First-principles data

## trigonal ordered AlP0.5Sb0.5 (P3m1)
PBEsol results
lowest optical phonon frequency at Γ (imaginary shown as negative): 62.40 cm-1
mean phonon thermal conductivity κph at a temperature of 300 K: 27.18 W/m·K
in-plane (⊥ c) lattice thermal conductivity at 300 K: 30.78 W/m·K
lattice thermal conductivity in the c direction at 300 K: 19.98 W/m·K
average κL at 300 K (isotopically pure): 27.61 W/m·K

## NiAs-type PtSn (P63/mmc)
PBEsol results
lowest optical phonon frequency at Γ (imaginary shown as negative): 76.83 cm-1

## MnHfF6 (R-3), on the lattice of MnTiF6
PET-OMat-S (machine-learned potential) results
lowest optical phonon frequency at Γ (imaginary shown as negative): 71.47 cm-1

## orthorhombic Al1 Nb1 Ta1 (Imma), at the lattice parameters of NbWAl
PBEsol results
lowest optical phonon frequency at Γ (imaginary shown as negative): 40.26 cm-1

## trigonal Ba3 O9 Sr1 Ta2 (P-3m1), -1% biaxial strain parallel to (0001)
r²SCAN results
lowest optical phonon frequency at Γ (imaginary shown as negative): -86.54 cm-1
one-third of the trace of the high-frequency dielectric tensor: 4.086
directionally averaged long-wavelength refractive index: 2.021
Δn (ne − no): -0.056

## B2 cobalt monoaluminide (Pm-3m), +1% biaxial strain parallel to (111)
HSE06 results
lowest optical phonon frequency at Γ (imaginary shown as negative): 324.6 cm-1

## trigonal Ba1 Mg5 P4 (P-3m1), under uniaxial strain of +1.5% in the [1-100] direction
r²SCAN results
lowest optical phonon frequency at Γ (imaginary shown as negative): 71.60 cm-1
one-third of the trace of the high-frequency dielectric tensor: 7.683
directionally averaged long-wavelength refractive index: 2.772

## cubic Al1 Mo1 Ta1 Ti1 (F-43m)
SOGGA results
lowest optical phonon frequency at Γ (imaginary shown as negative): 163.4 cm-1

## CuIn2 (P4/mmm)
PET-OMat-S (machine-learned potential) results
lowest optical phonon frequency at Γ (imaginary shown as negative): 54.29 cm-1

## monoclinic Mo1 S4 Sn1 (Pm)
r2SCAN+D3(BJ) results
lowest optical phonon frequency at Γ (imaginary shown as negative): 45.64 cm-1

## CuAg3Si2Se6 (P1), at 1.5 GPa
PBEsol results
lowest optical phonon frequency at Γ (imaginary shown as negative): 25.55 cm-1

## Cu2O (Pn-3m), at 8 GPa
PBEsol results
lowest optical phonon frequency at Γ (imaginary shown as negative): 61.01 cm-1

## rhombohedral Ga1 In3 Mg2 O8 (R-3m)
r²SCAN results
lowest optical phonon frequency at Γ (imaginary shown as negative): 88.68 cm-1
mean phonon thermal conductivity κph at a temperature of 300 K: 16.95 W/m·K
in-plane (⊥ c) lattice thermal conductivity at 300 K: 17.07 W/m·K
lattice thermal conductivity in the c direction at 300 K: 16.72 W/m·K
average κL at 300 K (isotopically pure): 17.01 W/m·K

## triclinic SiO2 (silicon(IV) oxide) (P1)
r²SCAN results
lowest optical phonon frequency at Γ (imaginary shown as negative): 49.35 cm-1
one-third of the trace of the high-frequency dielectric tensor: 1.976
directionally averaged long-wavelength refractive index: 1.406
experiment: SiO2 (amorphous): electronic permittivity = 2.13; SiO2 (quartz, P3121): refractive index = 1.553 (at 589.3 nm, 293 K)

## hexagonal In1 O2 Ti4 Zn1 (P-6m2)
r²SCAN results
lowest optical phonon frequency at Γ (imaginary shown as negative): 73.11 cm-1

## rhombohedral ordered Ga0.25Al0.75As (R3m), -2% biaxial strain parallel to (0001)
PBEsol results
lowest optical phonon frequency at Γ (imaginary shown as negative): 52.85 cm-1
one-third of the trace of the high-frequency dielectric tensor: 10.31
directionally averaged long-wavelength refractive index: 3.211
experiment: Ga0.25Al0.75As (alloy, F-43m): refractive index = 3.08 (film, at 1310 nm, m-line grating coupling)

## tetragonal Pd1 Ru4 Si5 (P4/mmm)
PBEsol results
lowest optical phonon frequency at Γ (imaginary shown as negative): 58.04 cm-1

## In5As4Sb (I-4), +2.4% shear strain between [001] and [110]
PBEsol results
lowest optical phonon frequency at Γ (imaginary shown as negative): 52.25 cm-1

## wurtzite gallium mononitride (P63mc), [1-100]–[11-20] shear strain: +2.25%
r²SCAN results
lowest optical phonon frequency at Γ (imaginary shown as negative): 141.3 cm-1

## orthorhombic ScGe2 (scandium digermanide) (Cmcm), -1% biaxial strain parallel to (001)
PET-OMat-S (machine-learned potential) results
lowest optical phonon frequency at Γ (imaginary shown as negative): 89.39 cm-1

## Rb2AuLiSe2 (C2/m)
PET-OMAD-S (machine-learned potential) results
lowest optical phonon frequency at Γ (imaginary shown as negative): 26.02 cm-1

## Ti2Te (P63/mmc)
r²SCAN results
lowest optical phonon frequency at Γ (imaginary shown as negative): 75.61 cm-1

## ilmenite-type CaPbO3 (R-3)
SevenNet-0 (machine-learned potential) results
lowest optical phonon frequency at Γ (imaginary shown as negative): 91.03 cm-1

## orthorhombic Cu1 Hf1 Ir1 (Cmcm)
r²SCAN results
lowest optical phonon frequency at Γ (imaginary shown as negative): 86.41 cm-1